trigonal BiAs3O9 [P-3m1], face: (0 0 1) by r2SCAN, with faces that a learned potential relaxed and DFT didn't → energy of formation of a 5 nm nanocrystal based on surface slabs optimised with an ML potential instead of DFT -1.237 eV per atom
Fe10Ga4Te3 [P63/m] by r2SCAN, with faces that a learned potential relaxed and DFT didn't → energy of formation of a 5 nm nanocrystal based on surface slabs optimised with an ML potential instead of DFT 0.097 eV per atom
monoclinic Ca2Gd3Bi3TeO13 [C2/m] by r2SCAN, with faces that a learned potential relaxed and DFT didn't → energy of formation of a 5 nm nanocrystal based on surface slabs optimised with an ML potential instead of DFT -2.378 eV per atom
Cs2Hg3Se4 [Ibam], face: (1 0 1) by r2SCAN+rVV10, with faces that a learned potential relaxed and DFT didn't → energy of formation of a 5 nm nanocrystal based on surface slabs optimised with an ML potential instead of DFT -0.676 eV per atom